Simulation summary

r2SCAN+rVV10 shifted to the HSE06 gap run on C4H9N [P21/c] finished: refractive index at 589 nm (along b) = 1.60, refractive index at 589 nm (along c) = 1.60, refractive index at 589 nm (perpendicular to the bc plane) = 1.61
r2SCAN+rVV10 shifted to the HSE06 gap run on CsH2I [Pmmn] finished: refractive index at 589 nm (along a) = 1.71, refractive index at 589 nm (along b) = 1.76, refractive index at 589 nm (along c) = 1.73
r2SCAN+rVV10 shifted to the HSE06 gap run on C6H4BrNO2Pb [C2/c] finished: refractive index at 589 nm (at 38° from c) = 1.84, refractive index at 589 nm (along b) = 2.03, refractive index at 589 nm (at 35° from a) = 2.05
r2SCAN shifted to the HSE06 gap run on Li2PmNpO6 [R-3] finished: refractive index at 589 nm (across c) = 2.15, refractive index at 589 nm (along c) = 2.13
r2SCAN shifted to the HSE06 gap run on smithsonite (ZnCO3) [R-3c] finished: refractive index at 589 nm (across c) = 1.85, refractive index at 589 nm (along c) = 1.63 [experimental value: refractive index = 1.848 (at 589 nm, in the basal plane), refractive index = 1.621 (smithsonite, at 589 nm, along c, natural, about 1 wt% Fe, Mg, Ca oxides)]
r2SCAN+U shifted to the HSE06 gap run on NaCaMn2(HPO4)2(PO4) [C2/c] finished: refractive index at 589 nm (at 57° from a) = 1.63, refractive index at 589 nm (at 31° from c) = 1.65, refractive index at 589 nm (along b) = 1.67
r2SCAN+U shifted to the HSE06 gap run on Cs3Ag2UBr9 [P-3m1] finished: refractive index at 589 nm (across c) = 1.41, refractive index at 589 nm (along c) = 1.29
r2SCAN shifted to the HSE06 gap run on Cs2Rb4Be2O5 [C2/m] finished: refractive index at 589 nm (along b) = 1.77, refractive index at 589 nm (nearly perpendicular to the ab plane) = 1.78, refractive index at 589 nm (at 6° from a) = 1.80
r2SCAN shifted to the HSE06 gap run on RbK2AsO4 [I-42m] finished: refractive index at 589 nm (across c) = 1.60, refractive index at 589 nm (along c) = 1.59
r2SCAN shifted to the HSE06 gap run on PdGeF6 [P-31c] finished: refractive index at 589 nm (across c) = 1.58, refractive index at 589 nm (along c) = 1.60
r2SCAN+rVV10 shifted to the HSE06 gap run on CsAuI2Cl [I4/mmm] finished: refractive index at 589 nm (across c) = 0.91, refractive index at 589 nm (along c) = 2.17
r2SCAN shifted to the HSE06 gap run on Na2UO4 (sodium monouranate) [Pccn] finished: refractive index at 589 nm (along a) = 1.91, refractive index at 589 nm (along b) = 1.90, refractive index at 589 nm (along c) = 1.91
r2SCAN+rVV10 shifted to the HSE06 gap run on K2PdSe2 [Immm] finished: refractive index at 589 nm (along a) = 3.29, refractive index at 589 nm (along b) = 2.80, refractive index at 589 nm (along c) = 2.06
r2SCAN+U+rVV10 shifted to the HSE06 gap run on NiFeCl6 [C2/m] finished: refractive index at 589 nm (along b) = 2.06, refractive index at 589 nm (at 22° from a) = 2.33, refractive index at 589 nm (at 44° from c) = 2.98
r2SCAN+rVV10 shifted to the HSE06 gap run on C8H12N2NiO4S [Pmc21] finished: refractive index at 589 nm (along a) = 1.79, refractive index at 589 nm (along b) = 1.70, refractive index at 589 nm (along c) = 1.69
r2SCAN shifted to the HSE06 gap run on Ba4AgF10 [R-3m] finished: refractive index at 589 nm (across c) = 1.86, refractive index at 589 nm (along c) = 1.60